First-principles data

crystal & symmetry & experiment & functional & result \\
\hline
HfOSCl6 & P21/c & - & r2SCAN+rVV10 & energy above the ground-state hull 0.0 meV atom⁻¹; cohesion energy 3.81 eV/atom; ρ 3.22 g/cc; spin-orbit-corrected formation energy per atom -1.533 eV/atom \\
HgNp2Cl6 & C2/m & - & r2SCAN+rVV10 & energy above the ground-state hull 210 meV atom⁻¹; cohesion energy 4.09 eV/atom; ρ 5.03 g/cc; spin-orbit-corrected formation energy per atom -1.940 eV/atom \\
Li2Al2Si4O11(OH)2·H2O & P1 & density 2.28 g/cm³ (bikitaite, calculated from X-ray cell) & r2SCAN meta-GGA & energy above the ground-state hull 84 meV atom⁻¹; cohesion energy 5.50 eV/atom; ρ 2.33 g/cc \\
Y6OsBr10 & P-1 & - & r2SCAN+rVV10 & energy above the ground-state hull 3 meV atom⁻¹; cohesion energy 4.68 eV/atom; ρ 4.80 g/cc; spin-orbit-corrected formation energy per atom -1.772 eV/atom \\
UGeTe & I4/mmm & density 9.81 g/cm³ (tetragonal, X-ray density) & r2SCAN meta-GGA & energy above the ground-state hull 40 meV atom⁻¹; cohesion energy 4.63 eV/atom; ρ 9.48 g/cc; spin-orbit-corrected formation energy per atom -0.761 eV/atom \\
Pb5Cu(SeO3)4Cl4 & C2/c & density 6.011 g/cm³ (sarrabusite, monoclinic, calculated from X-ray cell) & r2SCAN+U & energy above the ground-state hull 0.0 meV atom⁻¹; ρ 6.17 g/cc; spin-orbit-corrected formation energy per atom -1.137 eV/atom \\
TlHgPS4 & P21/m & - & r2SCAN+rVV10 & energy above the ground-state hull 38 meV atom⁻¹; cohesion energy 3.04 eV/atom; ρ 5.52 g/cc; spin-orbit-corrected formation energy per atom -0.306 eV/atom \\
LaZnAl11O19 & P63mc & - & r2SCAN meta-GGA & energy above the ground-state hull 0.0 meV atom⁻¹; cohesion energy 6.36 eV/atom; ρ 4.48 g/cc \\
Rb2GeW3O12 & C2 & - & r2SCAN meta-GGA & energy above the ground-state hull 0.0 meV atom⁻¹; cohesion energy 5.81 eV/atom; ρ 6.25 g/cc; spin-orbit-corrected formation energy per atom -2.282 eV/atom \\
yttrium oxyselenide & P63/mmc & - & r2SCAN meta-GGA & energy above the ground-state hull 0.0 meV atom⁻¹; cohesion energy 6.71 eV/atom; ρ 5.53 g/cc \\
CaBiTaO5 & Pbca & - & r2SCAN meta-GGA & energy above the ground-state hull 30 meV atom⁻¹; cohesion energy 5.99 eV/atom; ρ 7.38 g/cc; spin-orbit-corrected formation energy per atom -2.611 eV/atom \\
C11H6ClMnO4S & P-1 & - & r2SCAN+rVV10 & energy above the ground-state hull 314 meV atom⁻¹; cohesion energy 5.26 eV/atom; ρ 1.82 g/cc \\
CuNO3 & R-3c & - & r2SCAN meta-GGA & energy above the ground-state hull 164 meV atom⁻¹; cohesion energy 3.73 eV/atom; ρ 4.20 g/cc \\
Cs2PtVS4 & Fddd & - & r2SCAN+rVV10 & energy above the ground-state hull 101 meV atom⁻¹; cohesion energy 4.23 eV/atom; ρ 4.67 g/cc; spin-orbit-corrected formation energy per atom -1.109 eV/atom \\
silver bismuth diselenide & P-3m1 & AgBiSe2 (room-temperature phase, hexagonal, P-3m1): density 7.94 g/cm³ (298 K, X-ray) & r2SCAN+rVV10 & energy above the ground-state hull 27 meV atom⁻¹; cohesion energy 3.08 eV/atom; ρ 7.96 g/cc; spin-orbit-corrected formation energy per atom -0.239 eV/atom \\
AgNbTeO6 & P-31c & - & r2SCAN meta-GGA & energy above the ground-state hull 37 meV atom⁻¹; cohesion energy 4.74 eV/atom; ρ 5.72 g/cc; spin-orbit-corrected formation energy per atom -1.549 eV/atom \\